Computed values

Be4Si2PN7 (C2) by time-dependent r2SCAN -> TDDFT principal electron energy-loss peak position 25.1 eV